DFT results

BiMgF5 [P21/c] by r2SCAN shifted to the HSE06 gap → n(589 nm) at 38° from c 1.60, refractive index nb at 589 nm 1.60, refractive index at 589 nm in a direction 43° from the a axis 1.63
triclinic La2Si2O7 [P1, No. 1], lanthanum self-interstitial, in the growth regime where the defect forms most readily by r2SCAN with HSE06 band edges → formation energy with the Fermi level at midgap 2.91 eV
tetragonal YGaSiGe [P4/mmm, No. 123] by HSE → cell volume per atom 19.0 Å³ per atom
trigonal KScSSe [P3m1, No. 156] by r²SCAN → lowest Γ-point phonon frequency excluding acoustic modes (imaginary reported as negative) 81.71 cm⁻¹
rhombohedral C15H24Cl2FeN24O8 [R3, No. 146] by r2SCAN with spin–orbit coupling → ΔSO 0.078 eV, magnitude of the valence-band spin splitting 0.00 meV, CB spin splitting 0.00 meV
cubic Na3NbSe4 [P-43m, No. 215] by r2SCAN+rVV10 shifted to the HSE06 gap → direct absorption onset at α = 10 μm⁻¹ 3.45 eV, direct absorption coefficient at 589 nm 0.00 per μm, ideal solar cell efficiency η (thickness L = 0.5 μm, direct absorption) 1.4 %
CeNpN3 [Pnma] by r²SCAN → magnetic moment 0.40 μB per atom
monoclinic CuGa(SO4)2 [C2/m, No. 12], holes by r2SCAN with spin–orbit coupling (remark: The holes are so heavy that they may hop rather than move in bands, which the calculation assumes) → maximum S²σ/τ at room temperature 7.4 ×10¹⁰ W/(m K² s), maximum S²σ/τ at 600 K 5.7 ×10¹⁰ W/(m K² s), maximum S²σ/τ at 900 K 4.2 ×10¹⁰ W/(m K² s)
ScGaO3 [Pnma] by r²SCAN → hole effective mass along the b axis 0.98 mₑ, hole effective mass along a 6.0 mₑ, hole effective mass along the c axis 18 mₑ
AuGaSTe [Cc] by BLYP → hole effective mass (harmonic mean over directions) 1.062 mₑ
Li(O2)4 [R-3m] by r2SCAN+rVV10 → relative change in cell parameter a (%) for a relative volume change of 1% 0.38, percentage lattice strain Δc/c at 1% volume dilatation 0.24
Y3PdPt2In3 [P-62m] by PBEsol with spin–orbit coupling → energy below which phonons contribute half of the electrical resistivity at 77 K 11 meV
monoclinic Ca3UZr2P6 [C2/m, No. 12] by r²SCAN → Zr–P nearest-neighbor distance 2.69 Å, U–P nearest-neighbor distance 2.74 Å, Ca–P nearest-neighbor distance 2.88 Å
K3PuSe4 [P2/c] by r2SCAN+rVV10 → hull distance 84 meV per atom, cohesive energy per atom 3.56 eV per atom, D_calc 4.45 g cm⁻³, spin-orbit-corrected formation energy per atom -1.424 eV per atom
orthorhombic Fe3Ni2Rh [Cmmm, No. 65] by r2SCAN with spin–orbit coupling → spin part of the magnetisation 1.80 T
tetragonal CuGaBr4 [P-42c, No. 112] by r2SCAN+rVV10 → Vzz(Cu) -0.61 ×10²¹ V/m², asymmetry parameter of the electric field gradient at Cu 0.00, Cu NQCC (absolute value) 3.25 MHz, frequency of the uppermost Cu NQR line 1.62 MHz, Vzz(Ga) -0.36 ×10²¹ V/m², asymmetry parameter of the electric field gradient at Ga 0.78
orthorhombic Ca3Pt2P3 [Cmcm, No. 63] by r²SCAN → K0 81 GPa
monoclinic NaLa2OsO6 [P2_1/c, No. 14] by r²SCAN → rms displacement u_rms of Na along [100] at T = 298 K 0.089 Å, √⟨u_b²⟩ of Na at 298 K 0.089 Å, rms displacement of Na along c at 298 K 0.084 Å, rms displacement u_rms of La along [100] at T = 298 K 0.080 Å, √⟨u_b²⟩ of La at 298 K 0.075 Å, rms displacement of La along c at 298 K 0.079 Å
ZrOS(110) on a WS2(0001) substrate by r2SCAN+rVV10 with HSE06 band edges → valence-band offset (ZrOS minus WS2) -1.52 eV, conduction-band offset (ZrOS minus WS2) 0.46 eV
orthorhombic Rb3AuSn4 [Pmmn, No. 59] by r²SCAN → average Bader volume per Rb atom 33.1 Å3, average Bader volume per Au atom 34.3 Å3, average Bader volume per Sn atom 45.8 Å3
cubic BaPt4Cd [F-43m, No. 216], biaxially strained by +2% in the (001) plane by PET-MAD-S 1.6 (machine-learned potential) → lowest Γ-point phonon frequency excluding acoustic modes (imaginary reported as negative) 61.72 cm⁻¹
monoclinic Y2GeS5 [P2_1/c, No. 14] by r²SCAN → 4d orbital population per Y atom (occupied states) 1.7, 4s orbital population per Ge atom (occupied states) 1.2, mean energy of the filled germanium 4s states measured from the valence band edge -10.08 eV, 4p orbital population per Ge atom (occupied states) 2.2, 3p orbital population per S atom (occupied states) 4.7, mean energy of the filled sulfur 3p states measured from the valence band edge -2.25 eV
Cr3IrN [Pm-3m] by PBEsol+SOC → D(E) averaged from about 0.4 eV below to about 0.4 eV above EF 1.190 states/eV per atom
orthorhombic Zr6MoRu5 [Cmmm, No. 65] by r²SCAN → unscreened Drude plasma energy 5.08 eV, smallest principal Drude plasma energy ħω_p 4.81 eV, lowest plasmon excitation energy 11.65 eV, solar-weighted absorptance of an optically thick sample 43 %, T_lum (film thickness 10 nm) 17 %, bandwidth of hyperbolic dispersion 0.00 eV
orthorhombic Gd4Zn3Si5 [Pmm2, No. 25] by r²SCAN → cell volume per atom 19.6 Å³ per atom
orthorhombic HfTiGe4 [Amm2, No. 38] by r²SCAN → formation energy -0.44 eV per atom
chromatite (CaCrO4), calcium self-interstitial by r2SCAN with HSE06 band edges (remark: further charges may be stable) → E_ZPL (hole capture, initial charge +1) 2.46 eV, lattice relaxation energy for hole capture by the +1 charge state 0.45 eV, mean energy of the phonons coupled to hole capture by a centre of charge +1 85 meV, lower-bound Huang-Rhys factor for capture of a hole by the defect with charge +1 5.3, classical hole capture barrier (q = +1) 2.24 eV, luminescence peak if a centre of charge +1 captures a hole radiatively 2.01 eV
orthorhombic Sr2CdSb2 [Cmc2_1, No. 36] by vdW-DF-cx → theoretical direct gap Eg,dir 0.659 eV
NaAgS [Cmme] by TASK → theoretical direct gap Eg,dir 3.730 eV
Y2ScCu2 [P4/mbm] by r²SCAN → average Bader charge of Y 1.45 e, average Bader charge of Sc 0.78 e, average Bader charge of Cu -1.84 e
orthorhombic Sr3Ga2GeSi [Imm2, No. 44] by r²SCAN → average Bader volume per Sr atom 21.4 Å3, average Bader volume per Ga atom 25.4 Å3, average Bader volume per Ge atom 37.9 Å3, average Bader volume per Si atom 37.4 Å3
orthorhombic Zr3NiC [Cmcm, No. 63], (011) face, spin polarisation off by r²SCAN → E_vac − EF 3.66 eV